1. C3I3N3 (R-3c, rhombohedral): HSE06+D3(BJ) unit cell volume (hexagonal axes, 54 atoms) 1154 Å³
2. Tl2SbBi (I-42d, tetragonal): DFT-PBEsol unit cell volume (16 atoms) 615.8 Å³, volume per atom 38.49 Å³
3. Ca2MnAl3 (P63/mmc): DFT-r2SCAN unit cell volume 252.4 Å³, number of formula units Z 2
4. intermetallic VW3 (I4/mmm, tetragonal): BEEF-vdW unit cell volume 124.0 Å³, number of atoms in the cell 8
5. CrTiSiC3 (P3m1, trigonal): PET-OMat-S (machine-learned potential) unit cell volume 69.35 Å³, number of formula units Z 1
6. InGa3AlBP6 (P1, triclinic): DFT-PBEsol unit cell volume 230.3 Å³, number of formula units Z 1
7. FrRb2TaTe4 (francium rubidium tantalum telluride) (I-42m, tetragonal): PET-MAD-S 1.6 (machine-learned potential) unit cell volume (Z = 2) 735.0 Å³
8. YAgO2 (yttrium silver oxide) (P6_3/mmc, hexagonal): CHGNet 0.3.0 (machine-learned potential) unit cell volume 136.4 Å³, number of formula units Z 2
9. AgZn2InO4 (silver zinc indium oxide) (I-42m, tetragonal): SevenNet-0 (machine-learned potential) unit cell volume (16 atoms) 231.3 Å³, volume per atom 14.45 Å³
10. Ag2BiGaS4 (I-4): DFT (LDA) unit cell volume (Z = 2) 371.3 Å³, volume per atom 23.20 Å³
11. Co3S4 (cobalt sulfide) (Fd-3m, cubic): DFT-PBE unit cell volume 801.6 Å³, number of formula units Z 8
12. TiNb2B4 (titanium niobium boride) (Immm, orthorhombic): PET-OMAD-S (machine-learned potential) unit cell volume 140.5 Å³, number of formula units Z 2, volume per atom 10.04 Å³
13. ilmenite CdSnO3 (R-3, rhombohedral): DFT-HSE06 unit cell volume (hexagonal axes) 389.6 Å³, number of atoms in the cell 30, volume per atom 12.99 Å³
14. zinc-blende ZnS (F-43m): PET-OMat-S (machine-learned potential) unit cell volume (8 atoms) 161.6 Å³
15. orthorhombic LaScO3 (Pnma, orthorhombic): DFT-PBEsol unit cell volume 261.3 Å³, number of formula units Z 4
16. Sn2GeC (I-42d, tetragonal): SevenNet-0 (machine-learned potential) unit cell volume (Z = 4) 351.6 Å³
17. Zr2TiRh4As4 (zirconium titanium rhodium arsenide) (Pm, monoclinic): DFT-r2SCAN unit cell volume 186.7 Å³, number of atoms in the cell 11
18. CdHgZnTe3 (cadmium mercury zinc telluride) (P3m1, trigonal): DFT-r2SCAN unit cell volume 198.2 Å³, number of formula units Z 1, volume per atom 33.03 Å³
19. intermetallic NiBe3Al2 (Cmcm, orthorhombic): DFT-r2SCAN unit cell volume (Z = 4) 248.2 Å³
20. Rb2Cu2SSe (Amm2, orthorhombic): MACE-MPA-0+D3(BJ) (machine-learned potential) unit cell volume 364.4 Å³, number of formula units Z 2
21. chiolite Na5Al3F14: SCAN unit cell volume (Z = 2) 492.4 Å³
22. Ru2AlSi2 (P-3m1): r²SCAN+rVV10 unit cell volume 71.12 Å³, number of formula units Z 1
23. In4Sb3P (P-43m, cubic): DFT-PBE unit cell volume 270.4 Å³, number of formula units Z 1, volume per atom 33.80 Å³
24. KYIn2Cl6 (potassium yttrium indium chloride) (R3, rhombohedral): r²SCANh unit cell volume (hexagonal axes) 976.5 Å³, number of atoms in the cell 30